Computed values

crystal & symmetry & system & theory & electron work function [eV] \\
\hline
CaPd3P & Aea2 & (100) surface, ending in Pd over 2 Ca & DFT (r2SCAN) & 3.37 \\
LuRh3B & No. 221 & (111) surface plane, top layer B, then LuRh3 & DFT (r2SCAN) & 4.84 \\